[PBEsol+DMFT at 600 K with a fixed double counting] Ti2Co3CuGa2 [Pn-3m], double counting: fixed, bands: pbesol, kelvin: 600: magnetic-ion share of the DMFT DOS at the gap edge where that share is smaller (0 if gapless or if a wide band sets the gap) = 0.00 %, electronic heat capacity coefficient by DMFT = 32 mJ/(mol K²)
[DFT (r2SCAN)] PdAu3Sn6 [P3m1, No. 156]: distance to the convex hull = 25 meV per atom, E_coh = 3.56 eV/atom, density of states at the Fermi level = 0.37 per eV per atom, band-structure Sommerfeld coefficient γ_band = 8.8 mJ/(mol K²), crystallographic density Dx = 9.91 g/cc, formation energy E_f calculated with spin–orbit coupling (SOC) = -0.171 eV/atom
[r2SCAN+U] NbV2O6 [P1, No. 1]: molar heat capacity at constant volume at 50 K = 14.4 J/(mol K), molar heat capacity at constant volume at 100 K = 54.9 J/(mol K), molar heat capacity at constant volume at 200 K = 125.1 J/(mol K), molar heat capacity at constant volume at 298 K = 164.7 J/(mol K), molar heat capacity at constant volume at 600 K = 205.2 J/(mol K), molar heat capacity at constant volume at 1000 K = 216.9 J/(mol K)
[DFT (r2SCAN)] BaAg2Zn3 [P6/mmm, No. 191]: distance to the convex hull = 70 meV per atom, E_coh = 2.20 eV/atom, density of states at the Fermi level = 0.48 per eV per atom, band-structure Sommerfeld coefficient γ_band = 6.84 mJ/(mol K²), crystallographic density Dx = 7.22 g/cc
[DFT (r2SCAN)] Pd8Zn3P2 [Cmmm]: distance to the convex hull = 70 meV per atom, E_coh = 3.86 eV/atom, density of states at the Fermi level = 0.23 per eV per atom, band-structure Sommerfeld coefficient γ_band = 7.0 mJ/(mol K²), crystallographic density Dx = 9.39 g/cc
[PBEsol+DMFT] Ta2NbC3 [Immm, No. 71]: electronic specific-heat coefficient γ = 4.422 mJ/(mol K²)
[DFT (r2SCAN)] Hf6PtAu [Pm-3, No. 200]: distance to the convex hull = 64 meV per atom, E_coh = 6.34 eV/atom, density of states at the Fermi level = 0.94 per eV per atom, band-structure Sommerfeld coefficient γ_band = 17.68 mJ/(mol K²), crystallographic density Dx = 15.35 g/cc, formation energy E_f calculated with spin–orbit coupling (SOC) = -0.445 eV/atom
[PBEsol+DMFT] La3Ni2S6 [I4/mmm], +1.2% biaxial strain in the (001) plane: electronic specific-heat coefficient γ = 49.64 mJ/(mol K²)
[PBEsol+DMFT] Nb3Ti2Mo [Amm2, No. 38], in the Nb3W2Mo lattice: electronic specific-heat coefficient γ = 27.906 mJ/(mol K²)
[DFT (r2SCAN)] Pb2InNpO8 [Cmmm]: distance to the convex hull = 83 meV per atom, E_coh = 4.73 eV/atom, density of states at the Fermi level = 0.13 per eV per atom, band-structure Sommerfeld coefficient γ_band = 3.7 mJ/(mol K²), crystallographic density Dx = 8.63 g/cc, formation energy E_f calculated with spin–orbit coupling (SOC) = -1.776 eV/atom
[DFT (r2SCAN)] Ta5Si [Cmmm, No. 65]: distance to the convex hull = 163 meV per atom, E_coh = 7.57 eV/atom, density of states at the Fermi level = 0.55 per eV per atom, band-structure Sommerfeld coefficient γ_band = 7.74 mJ/(mol K²), crystallographic density Dx = 15 g/cc, formation energy E_f calculated with spin–orbit coupling (SOC) = -0.168 eV/atom; vs measured: Ta5Si (hexagonal): density = 12.86 g/cm³ (theoretical density); Ta5Si (phase not stated): formation enthalpy = -135 kJ/mol (298 K)
[DFT (r2SCAN)] Li4PdHgSn2 [P-4m2, No. 115]: distance to the convex hull = 0.0 meV per atom, E_coh = 2.67 eV/atom, density of states at the Fermi level = 0.25 per eV per atom, band-structure Sommerfeld coefficient γ_band = 4.72 mJ/(mol K²), crystallographic density Dx = 6.82 g/cc, formation energy E_f calculated with spin–orbit coupling (SOC) = -0.509 eV/atom
[DFT (r2SCAN)] Pt3Pb2Se2 [Cmcm, No. 63]: distance to the convex hull = 0.0 meV per atom, E_coh = 4.39 eV/atom, density of states at the Fermi level = 0.20 per eV per atom, band-structure Sommerfeld coefficient γ_band = 3.36 mJ/(mol K²), crystallographic density Dx = 11.9 g/cc, formation energy E_f calculated with spin–orbit coupling (SOC) = -0.352 eV/atom
[PBEsol+DMFT] TiMoC2 [R3m]: electronic specific-heat coefficient γ = 0.508 mJ/(mol K²)
[DFT (r2SCAN)] ZrTi2Ta [P4/mmm, No. 123]: distance to the convex hull = 57 meV per atom, E_coh = 5.70 eV/atom, density of states at the Fermi level = 0.90 per eV per atom, band-structure Sommerfeld coefficient γ_band = 8.48 mJ/(mol K²), crystallographic density Dx = 7.93 g/cc, formation energy E_f calculated with spin–orbit coupling (SOC) = 0.052 eV/atom
[DFT (r2SCAN)] La6RhIr2Au [R3]: distance to the convex hull = 60 meV per atom, E_coh = 5.37 eV/atom, density of states at the Fermi level = 0.65 per eV per atom, band-structure Sommerfeld coefficient γ_band = 15.4 mJ/(mol K²), crystallographic density Dx = 8.00 g/cc, formation energy E_f calculated with spin–orbit coupling (SOC) = -0.684 eV/atom
[DFT (r2SCAN)] Co2RhPt [P4/mmm, No. 123]: distance to the convex hull = 20 meV per atom, E_coh = 5.22 eV/atom, density of states at the Fermi level = 0.75 per eV per atom, band-structure Sommerfeld coefficient γ_band = 7.04 mJ/(mol K²), crystallographic density Dx = 13.23 g/cc, formation energy E_f calculated with spin–orbit coupling (SOC) = -0.067 eV/atom
[r2SCAN+rVV10] Rb2K2BeAs2 [R-3m, No. 166]: vibrational entropy at 50 K = 63.7 J/(mol K), vibrational entropy at 100 K = 142.8 J/(mol K), vibrational entropy at 200 K = 243.6 J/(mol K), vibrational entropy at 298 K = 307.3 J/(mol K), vibrational entropy at 600 K = 424.9 J/(mol K), vibrational entropy at 1000 K = 513.1 J/(mol K)
[PBEsol+DMFT] V5MnFe4 [P4/mmm, No. 123]: electronic specific-heat coefficient γ = 94.90 mJ/(mol K²)
[PBEsol+DMFT] YNiHgGe2 [I-4m2]: electronic specific-heat coefficient γ = 3.505 mJ/(mol K²)
[DFT (r2SCAN)] Ta3Mn2 [P4/mmm, No. 123]: distance to the convex hull = 24 meV per atom, E_coh = 6.15 eV/atom, density of states at the Fermi level = 0.34 per eV per atom, band-structure Sommerfeld coefficient γ_band = 4.00 mJ/(mol K²), crystallographic density Dx = 14.5 g/cc, formation energy E_f calculated with spin–orbit coupling (SOC) = -0.096 eV/atom
[DFT (r2SCAN)] Ca3Hg2In [P4/mmm, No. 123]: distance to the convex hull = 0.0 meV per atom, E_coh = 2.20 eV/atom, density of states at the Fermi level = 0.47 per eV per atom, band-structure Sommerfeld coefficient γ_band = 6.60 mJ/(mol K²), crystallographic density Dx = 6.49 g/cc, formation energy E_f calculated with spin–orbit coupling (SOC) = -0.639 eV/atom
[r2SCAN+rVV10] Ba6As3O2 [I4/mmm, No. 139]: distance to the convex hull = 59 meV per atom, E_coh = 4.42 eV/atom, density of states at the Fermi level = 0.60 per eV per atom, band-structure Sommerfeld coefficient γ_band = 15.5 mJ/(mol K²), crystallographic density Dx = 5.10 g/cc
[PBEsol+DMFT] V4AuC2P [P-6m2, No. 187], in the Ta4AuC2P lattice: electronic specific-heat coefficient γ = 20.424 mJ/(mol K²)